Calculated properties

We ran HSE06 hybrid DFT on In2WO6 [P42/mnm] and found that its calculated band gap is 3.07 eV.
We ran r²SCAN+rVV10 on Ba2Lu2S5 [Amm2] and found that its density is 5.46 g/cm³, its energy above competing phases is 90 meV/atom and its cohesive energy is 5.59 eV/atom.
When LiTiIn2 [P4/mmm] is calculated with r2SCAN meta-GGA, the shear modulus is 38 GPa and the Young's modulus is 95 GPa.
We ran GW (G0W0@r²SCAN) on Cs2SiF6 [Fm-3m] (start: r²SCAN) and found that its calculated band gap is 11.97 eV.
We ran r²SCAN+rVV10 on InBr3 [R-3c] and found that its Fröhlich coupling α of the electrons is 2.22, its binding of the electrons' large polaron is 39.3 meV, its binding of the holes' large polaron is 93.8 meV, its mean energy of the longitudinal polar phonons is 17 meV and its static permittivity behind the polarons is 14.4.
When RbCdF3 [Pm-3m] is calculated with r²SCAN+rVV10, the static permittivity is 11.3.
We ran HSE06 hybrid DFT on KSr2Ta3O10 [Amm2] and found that its calculated band gap is 3.57 eV.
We ran vdW-DF3-opt2 on Cs2Ag2Cl [I4/mmm] (no spin) and found that its density is 5.33 g/cm³ and its states at Fermi level is 0.27 per eV per atom.
In experiments on unstrained InP (cubic (-43m), F-43m), the band gap is 1.35 eV. When zinc-blende InP [F-43m] (-1.2% uniaxial strain along [111]) is calculated with DFT (PBE), the calculated band gap is 0.42 eV.
We ran PBE+D3 on MgAl7 [P-6m2] and found that its volume is 16.7 Å³ per atom.
When FeCo2NiB4 [Pm] (at p = 8 GPa) is calculated with DFT-LDA, the largest spin moment on one atom is 0.000 μB.
As measured, KNbO3 (orthorhombic, Amm2) has a density of 4.617 g/cm³. When rhombohedral perovskite KNbO3 is calculated with DFT (PBEsol), the lattice constant a is 5.657 Å, the lattice constant c is 6.946 Å, the density is 4.659 g/cm³, the mean distance to the nearest neighbour is 2.072 Å, the shortest distance from O to its first shell of neighbours is 1.902 Å and the longest distance from O to its first shell of neighbours is 2.111 Å.
We ran r²SCAN+rVV10, for the best-conducting or the mean polarisation on Cs4BrF2 [R-3m] and found that its photon energy at which transitions between bands give an ε2 of 1 for the best-conducting or the mean polarisation is 6.69 eV and its energy of the lowest plasmon for the best-conducting or the mean polarisation is 1.11 eV.
When Na2BaAg2Se3 [P-4m2] is calculated with r²SCAN+rVV10, the lowest optical vibration is 42 cm⁻¹, the highest vibration at Γ, with the longitudinal shift is 250 cm⁻¹ and the frequency of Ba in step with its own copies is 62 cm⁻¹.
We ran optB88-vdW on HgZn2SSe2 [I-4m2] and found that its volume is 23.8 Å³ per atom.
Experimentally, CdGeP2 (chalcopyrite, I-42d) has a surface electron affinity of 3.98 eV. When a (110)-oriented chalcopyrite CdGeP2 surface (8.1 Å slab) is calculated with r2SCAN meta-GGA, the surface electron affinity is 4.49 eV.